First-principles data

Formula	Symmetry	Method	Result
ZnGeN₂	No. 187	rev-vdW-DF2	unit cell volume (4 atoms) 52.30 Å³; volume per atom 13.08 Å³
In₃SbS₄	No. 62	r2SCAN	unit cell volume (32 atoms) 802.9 Å³
Ru₂GaAl₂	No. 139	r2SCAN	unit cell volume (10 atoms) 135.8 Å³
Mg₂SiGeN₄	No. 7	PET-MAD-S 1.6 (machine-learned potential)	unit cell volume 178.9 Å³; number of formula units Z 2
CaSi	No. 225	PBE	unit cell volume (8 atoms) 222.7 Å³; volume per atom 27.84 Å³
L10 PdNi	-	PBEsol	unit cell volume (Z = 1) 25.21 Å³
LaAu₂	No. 191	PET-OMat-S (machine-learned potential)	unit cell volume 73.62 Å³; number of formula units Z 1; volume per atom 24.54 Å³
Yb2Ti2O7	Fd-3m	B3LYP	unit cell volume 1025 Å³; number of atoms in the cell 88
MgYAu₂Hg₂	No. 164	r2SCAN+D3(BJ)-ATM+SOC	unit cell volume 124.8 Å³; number of formula units Z 1; volume per atom 20.80 Å³
HgZnO₂	No. 166	HSE06	unit cell volume (hexagonal axes, 12 atoms) 163.9 Å³
Ba₂CdAl₂O₆	No. 12	r2SCAN+D3(BJ)-ATM	unit cell volume 342.3 Å³; number of atoms in the cell 22; volume per atom 15.56 Å³
CdGeN₂	No. 156	SevenNet-l3i5 (machine-learned potential)	unit cell volume 55.98 Å³; number of formula units Z 1
Sc₄GeTe₂Se	No. 10	r2SCAN	unit cell volume 184.7 Å³; number of atoms in the cell 8
CdSnAs₂	No. 8	r2SCAN	unit cell volume 229.5 Å³; number of atoms in the cell 8; volume per atom 28.68 Å³
SrCrCoPdP3	C2/m	r2SCAN	unit cell volume (28 atoms) 488.0 Å³; volume per atom 17.43 Å³
Co₃Ni₃CuSi₁₄	No. 146	r2SCAN	unit cell volume (hexagonal axes, Z = 3) 806.4 Å³; volume per atom 12.80 Å³
Ca₂NF	No. 141	r2SCAN+rVV10	unit cell volume (16 atoms) 241.1 Å³
BaPbAl₄Se₄Te₄	No. 21	PBEsol	unit cell volume 839.9 Å³; number of formula units Z 2
Ba₃SrO₄	No. 221	r2SCAN	unit cell volume 163.0 Å³; number of formula units Z 1; volume per atom 20.37 Å³
C₅As₄	No. 161	rVV10	unit cell volume (hexagonal axes) 1171 Å³; number of formula units Z 6
Cs₂Pd₃H₂	No. 166	r2SCAN	unit cell volume (hexagonal axes, Z = 3) 495.8 Å³
GdWO4Cl	C2/m	r2SCAN+rVV10	unit cell volume (28 atoms) 495.0 Å³
h-ScN	No. 194	rSCAN	unit cell volume (Z = 2) 53.71 Å³
BaAgPb6	P4/mmm	r2SCAN	unit cell volume 269.1 Å³; number of atoms in the cell 8; volume per atom 33.63 Å³